First-principles data

r2SCAN+U run on YNiF5 [C2/c] finished: heat of formation = -3.49 eV per atom